First-principles data

Within r2SCAN with spin–orbit coupling, C2H10Cl2N2O (space group P2_1/c) is found to have a valence spin splitting of 0.00 meV, a valence spin splitting coefficient α of 0.00 eV Å, a conduction spin splitting of 0.00 meV and a conduction spin splitting coefficient α of 0.00 eV Å. Rb4US5 (space group I4) was studied in r2SCAN with spin–orbit coupling, where its valence spin splitting equals 0.00 meV and its conduction spin splitting equals 9 meV. K2SrCeO4 (space group P2/m) was studied in r2SCAN with spin–orbit coupling, where its valence spin splitting equals 0.00 meV, its valence spin splitting coefficient α equals 0.00 eV Å, its conduction spin splitting equals 0.00 meV and its conduction spin splitting coefficient α equals 0.00 eV Å. C14H12Ag2N2O4 (space group C2/c) was studied in r2SCAN with spin–orbit coupling, where its valence spin splitting equals 0.00 meV, its valence spin splitting coefficient α equals 0.00 eV Å, its conduction spin splitting equals 0.00 meV and its conduction spin splitting coefficient α equals 0.00 eV Å. Mg(ClO4)2 (space group P21/c) was studied in r2SCAN with spin–orbit coupling, where its valence spin splitting equals 0.00 meV, its valence spin splitting coefficient α equals 0.00 eV Å, its conduction spin splitting equals 0.00 meV and its conduction spin splitting coefficient α equals 0.00 eV Å. Within r2SCAN with spin–orbit coupling, Tc4Si7 (space group P-4c2) is found to have a valence spin splitting of 0.00 meV and a conduction spin splitting of 0.00 meV. Within r2SCAN with spin–orbit coupling, Ba3Sn2O7 (space group Cmmm) is found to have a valence spin splitting of 0.00 meV, a valence spin splitting coefficient α of 0.00 eV Å, a conduction spin splitting of 0.00 meV and a conduction spin splitting coefficient α of 0.00 eV Å. KPbScCl6 (space group P-31c) was studied in r2SCAN with spin–orbit coupling, where its valence spin splitting equals 0.00 meV, its valence spin splitting coefficient α equals 0.00 eV Å, its conduction spin splitting equals 0.00 meV and its conduction spin splitting coefficient α equals 0.00 eV Å.